Calculated properties

Sr3InGaSn2 [Imm2] was studied in r²SCAN, where its convex hull distance ΔE_hull equals 21 meV atom⁻¹, its cohesive energy (E_coh) equals 3.15 eV atom⁻¹, its DOS at the Fermi level equals 0.28 per eV per atom, its γ_bare equals 4.55 mJ/(mol K²), its mass per unit volume equals 4.99 g cm⁻³ and its ΔHf (incl. SOC) equals -0.700 eV atom⁻¹.
Within r²SCAN, Hf3Ni2PtZn3 [P-62m, No. 189] is found to have a convex hull distance ΔE_hull of 33 meV atom⁻¹, a cohesive energy (E_coh) of 4.84 eV atom⁻¹, a DOS at the Fermi level of 0.57 per eV per atom, a γ_bare of 12.06 mJ/(mol K²), a mass per unit volume of 12.24 g cm⁻³ and a ΔHf (incl. SOC) of -0.562 eV atom⁻¹.